First-principles data

Compound; Space group; Method; Remark; Mixing energy relative to BN and GaN in the P-6m2 structure [meV atom⁻¹]
Ga5BN6; P-62m; vdW-DF3-opt2; doubtful: the cell and its end members may not have kept one structure; 116.5